Calculated properties

LaAgO2 (space group R-3m), electrons by HSE06+SOC => maximum S²σ/τ at 300 K 15 ×10¹⁰ W/(m K² s), maximum S²σ/τ at 600 K 38 ×10¹⁰ W/(m K² s), maximum S²σ/τ at 900 K 60 ×10¹⁰ W/(m K² s)